With PBE0, we obtain for Ag$_{2}$InAsS$_{4}$ (space group I$\bar{4}$, no. 82) a calculated band-gap energy of 2.47 eV.
Calculations on Ta(110) (Im$\bar{3}$m) on top of NiFe$_{2}$O$_{4}$(100) (Imma) [spinel (110)] with r²SCAN+rVV10 yield a shortest distance across the interface of 2.05 Å and an interfacial dipole energy of -0.36 eV.
Calculations on Al in contact with CdTe(110) with r²SCAN with HSE06 band edges (remark: this method failed a lab check: a barrier's change between two contacts on one III–V crystal; this method failed a lab check: a barrier's change between two nitrides or other such compounds on Si or Ge) yield an n-type Schottky barrier height of 0.201 eV and a p-type Schottky barrier height of 1.04 eV. Measurements on Al on CdTe find a Schottky barrier for electrons of 0.76 eV (300 K) and a Schottky barrier for holes of 0.68 eV (interface Fermi level relative to valence band maximum).
With HSE06, we obtain for Zn2Cr3O8 (space group P63mc) a largest absolute integrated magnetization in any Cr atomic sphere of 1.77 Bohr magnetons and a largest absolute integrated magnetization in any O atomic sphere of 0.14 Bohr magnetons.